ordered Hf0.5Zr0.5Al2 in F-43m
functional: r2SCAN
free-carrier plasma frequency: 1.6 eV
root-mean-square Fermi velocity: 0.32 ×10⁶ m/s
ω_log: 21 meV
λ-weighted rms phonon frequency √⟨ω²⟩: 25 meV
λ⟨(ħω)²⟩: 44 meV²
phonon energy ħω where cumulative λ(ω) reaches λ/2: 20 meV

CaPdSi in P21/c
functional: r2SCAN
free-carrier plasma frequency: 2.9 eV
root-mean-square Fermi velocity: 0.41 ×10⁶ m/s
ω_log: 14 meV
λ-weighted rms phonon frequency √⟨ω²⟩: 20 meV
λ⟨(ħω)²⟩: 210 meV²
phonon energy ħω where cumulative λ(ω) reaches λ/2: 13 meV

Ti3Mn2Pt in P4/mmm
functional: PBEsol + spin-orbit coupling
free-carrier plasma frequency: 3.1 eV
root-mean-square Fermi velocity: 0.33 ×10⁶ m/s
ω_log: 21 meV
λ-weighted rms phonon frequency √⟨ω²⟩: 25 meV
λ⟨(ħω)²⟩: 180 meV²
phonon energy ħω where cumulative λ(ω) reaches λ/2: 25 meV

Mg17Al12 in I-43m
functional: r2SCAN
free-carrier plasma frequency: 4.6 eV
root-mean-square Fermi velocity: 0.70 ×10⁶ m/s
electronic density of states N(E_F) for both spin directions: 0.33 per eV per atom
dimensionless electron–phonon coupling (EPC) strength λ: 0.30
transport EPC parameter: 0.29
median phonon energy weighted by α_tr²F(ω)/ω: 24 meV

Sc5AsS4 in Immm
functional: r2SCAN
free-carrier plasma frequency: 5.4 eV
root-mean-square Fermi velocity: 0.66 ×10⁶ m/s
electronic density of states N(E_F) for both spin directions: 0.47 per eV per atom
dimensionless electron–phonon coupling (EPC) strength λ: 0.62
transport EPC parameter: 0.85
median phonon energy weighted by α_tr²F(ω)/ω: 17 meV

Ba2Bi in I4/mmm
functional: PBEsol + spin-orbit coupling
ħω_p,a: 2.2 eV
Drude plasma energy ħω_p in the c direction: 0.66 eV

Heusler Rh2MnSn
functional: PBEsol
majority-spin plasma energy: 4.1 eV
majority-spin density of states at the Fermi level: 0.31 per eV per atom
electron-phonon coupling strength in the majority-spin channel: 0.35
λ_tr (majority spin): 0.31
ω_p for minority-spin electrons: 1.9 eV
minority-spin density of states at the Fermi level: 0.22 per eV per atom

Nb2AuSn in I4/mmm
functional: PBEsol + spin-orbit coupling
ħω_p,a: 4.9 eV
Drude plasma energy ħω_p in the c direction: 3.4 eV

CaBe2Ge2 in P4/nmm
functional: r2SCAN
free-carrier plasma frequency: 5.4 eV
root-mean-square Fermi velocity: 1.16 ×10⁶ m/s
electronic density of states N(E_F) for both spin directions: 0.13 per eV per atom
dimensionless electron–phonon coupling (EPC) strength λ: 0.27
transport EPC parameter: 0.33
median phonon energy weighted by α_tr²F(ω)/ω: 19 meV

Mg3PdAg2 in P4/mmm
functional: r2SCAN
free-carrier plasma frequency: 7.9 eV
root-mean-square Fermi velocity: 1.17 ×10⁶ m/s
ω_log: 13 meV
λ-weighted rms phonon frequency √⟨ω²⟩: 18 meV
λ⟨(ħω)²⟩: 76 meV²
phonon energy ħω where cumulative λ(ω) reaches λ/2: 11 meV

SrRu2Ge2 in I4/mmm
functional: r2SCAN
free-carrier plasma frequency: 2.8 eV
root-mean-square Fermi velocity: 0.40 ×10⁶ m/s
ω_log: 16 meV
λ-weighted rms phonon frequency √⟨ω²⟩: 20 meV
λ⟨(ħω)²⟩: 83 meV²
phonon energy ħω where cumulative λ(ω) reaches λ/2: 15 meV

Sc5Si3 in P63/mcm
functional: r2SCAN
ħω_p,a: 1.9 eV
Drude plasma energy ħω_p in the c direction: 1.8 eV